Computed values

When SrLa2Te4 (Imma, no. 74) is calculated with r2SCAN+rVV10 shifted to the HSE06 gap, the theoretical E_onset − Eg is 0.71 eV, the optical absorption edge at 10 μm⁻¹ (direct transitions only) is 2.46 eV, the α at 589 nm (direct transitions only) is 0.44 per μm and the limiting efficiency of a 0.5-micrometre-thick solar cell based on the direct absorption spectrum is 15.4 %.